Calculated properties

[r2SCAN] Pt9Pd2Ni [P4/mmm]: volume = 14.9 Å³ per atom
[HSE06] CeLaK2Te4 [P2/m]: calculated least direct gap = 2.21 eV
[r2SCAN] Al6ScY2 [P6/mmm]: field gradient Vzz (Al) = 1.99 ×10²¹ V/m², field gradient's asymmetry (Al) = 0.46, quadrupole coupling size (Al) = 7.06 MHz, highest NQR line (Al) = 2.04 MHz
[r2SCAN] BiAu2Ag [P4/mmm]: field gradient Vzz (Ag) = -3.06 ×10²¹ V/m², field gradient's asymmetry (Ag) = 0.00, field gradient Vzz (Bi) = 12.7 ×10²¹ V/m², field gradient's asymmetry (Bi) = 0.00, quadrupole coupling size (Bi) = 130 MHz, highest NQR line (Bi) = 21.6 MHz
[r2SCAN+rVV10 with HSE06 band edges] zinc-blende ZnTe(110) with a rhombohedral RbIO3(11-20) overlayer: valence offset (film less substrate) = -2.83 eV, conduction offset (film less substrate) = -1.27 eV
[r2SCAN] Hf2Ti3Ge4 [P21/c]: net moment = 0.00 μB per atom
[r2SCAN with HSE06 band edges] Th2O(PO4)2 [Cmce], C on O's site, site 16g at 0.17 0.18 0.42 (remark: further charges may be stable): transition level above valence band (+4/+2) = 1.79 eV, transition level below conduction band (+4/+2) = 5.16 eV, transition level above valence band (+2/+1) = 2.68 eV, transition level below conduction band (+2/+1) = 4.27 eV, transition level above valence band (+1/0) = 3.36 eV, transition level below conduction band (+1/0) = 3.59 eV
[r2SCAN+rVV10] Bi6In8Sr [R-3]: field gradient Vzz (Sr) = 1.27 ×10²¹ V/m², field gradient's asymmetry (Sr) = 0.00, quadrupole coupling size (Sr) = 9.36 MHz, highest NQR line (Sr) = 1.56 MHz, field gradient Vzz (Bi) = -24.6 ×10²¹ V/m², field gradient's asymmetry (Bi) = 0.18